Task: estimate the DFT (r2SCAN) result for SrZnO2 (Pnma).
Answer: vibrational entropy (50 K) 6.4 J/(mol K), vibrational entropy (100 K) 26.4 J/(mol K), vibrational entropy (200 K) 66.8 J/(mol K), vibrational entropy (298 K) 98.4 J/(mol K), vibrational entropy (600 K) 162.0 J/(mol K) and vibrational entropy (1000 K) 211.6 J/(mol K)

Task: estimate the DFT (r2SCAN) result for Ti6O (#162).
Answer: vibrational entropy (50 K) 7.0 J/(mol K), vibrational entropy (100 K) 38.5 J/(mol K), vibrational entropy (200 K) 111.3 J/(mol K), vibrational entropy (298 K) 168.0 J/(mol K), vibrational entropy (600 K) 281.4 J/(mol K) and vibrational entropy (1000 K) 368.9 J/(mol K)

Task: estimate the r2SCAN+rVV10 result for Ta2Te (#129).
Answer: vibrational entropy (50 K) 15.0 J/(mol K), vibrational entropy (100 K) 45.9 J/(mol K), vibrational entropy (200 K) 90.3 J/(mol K), vibrational entropy (298 K) 118.8 J/(mol K), vibrational entropy (600 K) 170.1 J/(mol K) and vibrational entropy (1000 K) 208.2 J/(mol K)

Q: What does DFT (r2SCAN) give for MgMn2S4 (#10)?
A: The vibrational entropy (50 K) is 18.9 J/(mol K), the vibrational entropy (100 K) is 59.5 J/(mol K), the vibrational entropy (200 K) is 138.6 J/(mol K), the vibrational entropy (298 K) is 198.1 J/(mol K), the vibrational entropy (600 K) is 312.9 J/(mol K) and the vibrational entropy (1000 K) is 401.1 J/(mol K).